Computed values

Within r²SCAN, B2 LaMg (Pm-3m) is found to have a crystallographic density D_x of 4.30 g cm⁻³, an energy relative to the most stable decomposition products of -8 meV per atom and an energy of cohesion of 2.95 eV per atom. ThC2 (I4/mmm) was studied in vdW-DF3-opt2, where its crystallographic density D_x equals 9.34 g cm⁻³, its energy relative to the most stable decomposition products equals 21 meV per atom and its Fermi-level density of states equals 0.46 per eV per atom. In experiments on ThC2 (monoclinic, C2/c), the density is 9 g/cm³ (298 K). Within PBE, KLaSe4 (P4/nbm) is found to have a crystallographic density D_x of 4.60 g cm⁻³, an energy relative to the most stable decomposition products of 4 meV per atom and an energy of cohesion of 3.82 eV per atom. Within r²SCAN, LuO6Sr2Ta (I4/m) is found to have a crystallographic density D_x of 7.52 g cm⁻³, an energy relative to the most stable decomposition products of 11 meV per atom and an energy of cohesion of 6.73 eV per atom. Within r2SCAN+rVV10, F6FeTi (R-3) is found to have a crystallographic density D_x of 3.62 g cm⁻³, an energy relative to the most stable decomposition products of -57 meV per atom and an energy of cohesion of 5.13 eV per atom. Within r²SCAN, CaGaPd (Pnma) is found to have a crystallographic density D_x of 5.94 g cm⁻³, an energy of cohesion of 3.78 eV per atom and a Fermi-level density of states of 0.496 per eV per atom. Within r²SCAN, MnO6V2 (C2) is found to have a crystallographic density D_x of 2.04 g cm⁻³, an energy relative to the most stable decomposition products of 76 meV per atom and an energy of cohesion of 5.68 eV per atom. Within r²SCAN, Y2Fe17C3 (R-3m) is found to have a crystallographic density D_x of 7.03 g cm⁻³, an energy relative to the most stable decomposition products of 48 meV per atom, an energy of cohesion of 5.07 eV per atom and a Fermi-level density of states of 0.52 per eV per atom.